Within DFT (r2SCAN), Y3WC3 in Cmcm is found to have a plasma energy ħω_p of 2.14 eV, a square root of the mean-square Fermi velocity of 3.12 ×10⁵ m/s, an interconnect figure of merit ρλ of 36.0 ×10⁻¹⁶ Ω m², a min. plasma freq. of 1.25 eV, a highest plasma frequency ω_p in any direction of 3.16 eV and a ρλ along the most favorable axis of 18.2 ×10⁻¹⁶ Ω m².
monoclinic Sr₈PtAu₂ in No. 12 was studied in DFT (r2SCAN), where its plasma energy ħω_p equals 2.04 eV, its square root of the mean-square Fermi velocity equals 3.17 ×10⁵ m/s, its interconnect figure of merit ρλ equals 40.3 ×10⁻¹⁶ Ω m², its min. plasma freq. equals 1.79 eV, its highest plasma frequency ω_p in any direction equals 2.36 eV and its ρλ along the most favorable axis equals 31.2 ×10⁻¹⁶ Ω m².